FeAsTe (space group P21/c) was studied in HISS, where its computed band gap E$_g$ equals 1.81 eV.

BaV$_2$F$_6$ (space group P-31m, no. 162) was studied in r²SCAN+U, where its distance to the convex hull equals 27 meV per atom and its density equals 4.01 g cm⁻³.

non-crystalline Zr$_{0.53}$Si$_{0.47}$O$_2$ was studied in r²SCAN+rVV10 (remark: a learned potential made the glass), where its density equals 3.81 g cm⁻³.

YTa7O19 (space group P-6c2) was studied in r²SCAN shifted to the HSE06 gap, where its refractive index n (λ → ∞) equals 2.15, its optical permittivity ε$_{opt}$ equals 4.62, its real refractive index (589 nm) equals 2.20, its zero-frequency electronic birefringence Δn(0) equals 0.060, its Δn at 589 nm equals 0.070 and its Abbe number equals 29.

Within r²SCAN+rVV10 with HSE06 band edges, Fm-3m RbF(100) on R3m BaTiO3(11-20) is found to have a valence band offset of RbF with respect to BaTiO$_3$ of -2.16 eV and a conduction band offset of RbF with respect to BaTiO$_3$ of 1.92 eV.

Within DFT (r2SCAN), MgIrSn$_2$ (space group Cmcm, no. 63) is found to have a formation energy of -0.35 eV atom⁻¹.

scheelite LuLF was studied in hybrid DFT (HSE06), where its computed smallest direct band-gap energy E$_g$,dir equals 10.02 eV. When it is measured, the band gap is 10.4 eV (scheelite, single crystal).

Within DFT (r2SCAN), HfPd$_7$Ga$_2$ (space group I4/mmm, no. 139) is found to have a Pd–Ga nearest-neighbor distance of 2.50 angstrom, a Hf–Pd nearest-neighbor distance of 2.80 angstrom and a first-neighbor distance r(Pd–Pd) of 2.80 angstrom.

Within DFT (r2SCAN), a pair made of an oxygen interstitial and a bismuth substitutional in diamond-cubic germanium (space group Fd-3m, no. 227) is found to have a binding energy of the complex (Bi$_{\mathrm{Ge}}^{•}$ + O$_{\mathrm{i}}^{×}$ → (Bi$_{\mathrm{Ge}}$–O$_{\mathrm{i}}$)$^{•}$, positive means attraction) of -0.03 eV.

CaBi2HfO6 (space group R3) was studied in DFT (r2SCAN), where its arithmetic mean of the Voigt and Reuss shear moduli equals 24.16 GPa, its E$_{Hill}$ equals 66.03 GPa, its elastic tensor component C$_{11}$ equals 151.0 GPa, its elastic tensor component C$_{12}$ equals 108.2 GPa and its elastic tensor component C$_{13}$ equals 41.11 GPa.

A hydrogen interstitial in Cu$_2$In$_2$TeS$_3$ (space group C2, no. 5) (under the most favorable growth conditions for the defect) was studied in r²SCAN with HSE06 band edges (remark: further charges may be stable), where its formation energy at the VBM for charge state +1 equals 0.81 eV, its formation energy at the VBM for charge state 0 equals 1.81 eV and its formation energy at the VBM for charge state -1 equals 2.64 eV.

RbNa$_2$ZrF$_8$ (space group P2/m, no. 10) was studied in DFT (r2SCAN), where its cell volume per atom equals 16.6 Å^3/atom.

Within r²SCAN, from the optical spectrum, MgTiTaN$_3$ (space group C2/m, no. 12) is found to have a free-carrier plasma frequency ω$_p$ of 4.82 eV.

La$_3$Ir$_3$Si$_2$ (space group Pnma, no. 62) was studied in DFT (r2SCAN), where its bulk resistivity times mean free path along the axis where the product is largest equals 77.4 ×10⁻¹⁶ Ω m².

Free carriers (electrons) in antimony(III) selenide (space group Fdd2, no. 43) was studied in r²SCAN+SOC (remark: The undoped crystal's own electrons and holes change the coefficient by 10 μV/K or more up to 10¹⁹ per cm³ at 600 K and up to 10²⁰ at 900 K, and the second set's often at heavier doping and lower temperature too. Those values hang on the gap, and on giving electrons and holes the same relaxation time. r2SCAN usually makes a gap too narrow. HSE06 gives these bands a gap of 0.39 eV), where its thermopower at room temperature for a doping level of 1e+18 cm⁻³ equals -289 μV/K, its thermopower at room temperature for a doping level of 1e+19 cm⁻³ equals -139 μV/K, its thermopower at room temperature for a doping level of 1e+20 cm⁻³ equals -83 μV/K and its thermopower at room temperature for a doping level of 1e+21 cm⁻³ equals -35 μV/K.

The (001) surface of rubidium permanganate (space group Pnma, no. 62) (film thickness 3.8 Å) was studied in hybrid DFT (HSE06), where its surface energy equals 0.10 J/m2.